DFT results

r2SCAN+rVV10 predicts that monolayer antimonene on Ga(010) (remark: the sheet didn't stay whole) has an unrelaxed work of separation W_sep of 1.13 J/m², an interfacial spacing of 2.46 Å, a contact work function of 4.81 eV and a vacuum-level shift ΔE_vac upon sheet adsorption of -0.543 eV.